We ran r2SCAN on MoFe4Rh (F-43m) (remark: doubtful) and found that its lattice constant a is 6.713 Å, its density is 9.271 g/cm³, its mean distance to the nearest neighbour is 2.505 Å and its mean distance from Mo to its 16 nearest neighbours is 2.813 Å.

When SmFeB4 (Pbam) is calculated with r2SCAN (remark: 4f moments left out), the log moment slope with log volume is 2.95 and the hydrostatic bulk modulus is 184 GPa.

When CrIr$_3$ (P6$_3$/mmc) (+0.75% [0001] uniaxial strain) is calculated with PBEsol+DMFT, the largest lasting moment of a d shell in the paramagnet is 0.418 μB, the largest instantaneous moment of a d shell is 2.070 μB and the mass enhancement of the quasiparticles is 1.229.

When La2S2BrI (Pmm2) is calculated with r²SCAN+D3(BJ) (remark: doubtful: it relaxed to a cell whose proportions differ from the given one's by over 8%), the volume is 34.9 Å³/atom.

When MnRu$_4$Al$_3$ (P4/mmm) is calculated with r2SCAN, the volume is 13.2 Å³/atom.

When an interstitial H atom in huntite-type neodymium gallium borate is calculated with HSE06 (remark: 4f levels left out), the transition level above valence band (+1/-1) is 4.25 eV and the transition level below conduction band (+1/-1) is 2.39 eV.

When a Ni dopant on a Cu site in CuIn$_2$PS$_2$ (I-4m2) is calculated with r²SCAN with HSE06 band edges, the unpaired electrons (charge +1) is 2 and the unpaired electrons (charge 0) is 1.

When Ca$_2$PtN$_2$ (I4/mmm) is calculated with r2SCAN, the electrons per atom (filled shells, Pt 5d) is 8.4, the band centre from the valence band top (filled shells, Pt 5d) is -3.70 eV, the electrons per atom (filled shells, N 2p) is 4.5 and the band centre from the valence band top (filled shells, N 2p) is -2.96 eV.

When La$_2$Sb (P4/nmm) is calculated with r²SCAN+rVV10, the calculated band gap is 0.00 eV. Measurements on La2Sb (I4/mmm) find a band gap of 0 eV (a metal, no gap).

We ran r2SCAN on Ti5FeNi4 (P4/mmm) and found that its energy of formation is -0.32 eV/atom.

When the (101) surface of V$_4$Ru$_4$Ir$_5$ (I4/m) (film thickness 10.5 Å) is calculated with r2SCAN, the surface energy is 3.18 J/m2.

When Cs$_3$TmY$_2$S$_6$ (C2/m) is calculated with r²SCAN+rVV10, the nearest neighbours (Tm–S) is 2.73 Å, the nearest neighbours (Y–S) is 2.76 Å and the nearest neighbours (Cs–S) is 3.44 Å.

When a Fm-3m HoS(100)/P-43n Ag$_3$PO$_4$(100) junction is calculated with r²SCAN+rVV10, the shortest distance across is 2.15 Å and the interface dipole is -2.96 eV.

When UNi$_4$P$_2$ (P4$_2$/mnm) is calculated with r2SCAN, the resistivity times mean free path along worst axis is 25.3 ×10⁻¹⁶ Ω m².

When WOF3 (P212121) (at 300 K) is calculated with r²SCAN+U, the frequency below which heat is carried in 100 nm grains (50%) is 48 cm-1 and the frequency below which heat is carried in 100 nm grains (90%) is 462 cm-1.

We ran r2SCAN on a randomly substituted solid solution of Cu$_2$Zn$_{0.75}$Fe$_{0.25}$SiS$_4$ (Pmn2$_1$) and found that its volume is 17.9 Å³/atom.